{"formula": "phosphonium bromide", "sg": "P4/nmm, #129", "xc": "MACE-MPA-0+D3(BJ) (machine-learned potential)", "cell volume (Z = 2) [Å³]": 159.9, "volume per atom [Å³]": 13.33}
{"formula": "SnHgHf₂B₃", "sg": "P-3m1, #164", "xc": "DFT-r2SCAN", "cell volume (Z = 2) [Å³]": 205.7}
{"formula": "AuNb₂Ta₃", "sg": "Cmmm, #65", "xc": "HSEsol", "cell volume (12 atoms) [Å³]": 207.3, "volume per atom [Å³]": 17.27}
{"formula": "ZnHfN2", "sg": "I41/amd", "xc": "DFT (LDA)", "cell volume (Z = 4) [Å³]": 173.2}
{"formula": "1T-zirconium(IV) selenide", "xc": "GFN1-xTB (tight binding)", "remark": "doubtful: it relaxed to a cell whose proportions differ from the given one's by over 8%", "cell volume (Z = 1) [Å³]": 73.29}
{"formula": "silicon dioxide", "sg": "I-42d, #122", "xc": "DFT-PBEsol", "cell volume [Å³]": 182.2, "number of atoms in the cell": 12, "volume per atom [Å³]": 15.19}
{"formula": "GaAlO3", "sg": "Pmn21", "xc": "MACE-MPA-0+D3(BJ) (machine-learned potential)", "cell volume (10 atoms) [Å³]": 141.4}
{"formula": "Pb₄STe₃", "sg": "C2/m, #12", "xc": "DFT-HSE06", "cell volume [Å³]": 518.1, "number of formula units Z": 2}
{"formula": "PuYbO₄", "sg": "R-3m, #166", "xc": "r2SCAN+U", "cell volume (hexagonal axes, 18 atoms) [Å³]": 222.1}
{"formula": "AlNi₄Y₂Si₃", "sg": "P-4m2, #115", "xc": "PET-OMat-S (machine-learned potential)", "cell volume [Å³]": 151.6, "number of formula units Z": 1}
{"formula": "B1 indium(III) nitride", "xc": "DFT-PBE", "cell volume (Z = 4) [Å³]": 106.9}
{"formula": "Al₆WTa", "sg": "Cmmm, #65", "xc": "PET-OMat-S (machine-learned potential)", "cell volume (Z = 2) [Å³]": 249.3}
{"formula": "InSb₃N₂As₂", "sg": "P3m1, #156", "xc": "optB86b-vdW", "remark": "doubtful: it relaxed to a cell whose proportions differ from the given one's by over 8%", "cell volume (Z = 1) [Å³]": 199.5}
{"formula": "K2AcScSe4", "sg": "P2/m", "xc": "DFT-PBEsol", "cell volume (Z = 1) [Å³]": 236.4, "volume per atom [Å³]": 29.55}
{"formula": "CsPr2Ag3Te5", "sg": "Cmcm", "xc": "r2SCAN+rVV10", "cell volume [Å³]": 1417, "number of atoms in the cell": 44}
{"formula": "VNaTe₃", "sg": "C222₁, #20", "xc": "DFT-HSE06", "remark": "doubtful: it relaxed to a cell whose proportions differ from the given one's by over 8%", "cell volume [Å³]": 610.6, "number of atoms in the cell": 20}
{"formula": "BaSr₃O₄", "sg": "Pm-3m, #221", "xc": "DFT-HSE06", "cell volume [Å³]": 145.8, "number of formula units Z": 1}
{"formula": "CuAg₂NTe₄", "sg": "I-4, #82", "xc": "PET-MAD-S 1.6 (machine-learned potential)", "remark": "doubtful: it relaxed to a cell whose proportions differ from the given one's by over 8%", "cell volume [Å³]": 407.1, "number of atoms in the cell": 16}
{"formula": "Cu3Au-type Pt₃Ti", "xc": "DFT-r2SCAN", "cell volume (4 atoms) [Å³]": 60.27}
{"formula": "Na₉NTe₃", "sg": "Pm-3m, #221", "xc": "DFT-PBEsol", "cell volume [Å³]": 330.2, "number of formula units Z": 1, "volume per atom [Å³]": 25.40}
{"formula": "titanium trisulphide", "sg": "Cmcm, #63", "xc": "HSE06+D3", "cell volume [Å³]": 299.3, "number of atoms in the cell": 16}
{"formula": "In₃TeSeS", "sg": "P3m1, #156", "xc": "DFT-PBEsol", "cell volume (Z = 1) [Å³]": 150.7, "volume per atom [Å³]": 25.11}
{"formula": "In₃PAsSb", "sg": "Cm, #8", "xc": "DFT-r2SCAN", "cell volume (Z = 2) [Å³]": 355.0}
{"formula": "Al₂Ca₂SiGeO₈F₂", "sg": "C2, #5", "xc": "DFT-HSE06", "cell volume [Å³]": 356.6, "number of atoms in the cell": 32}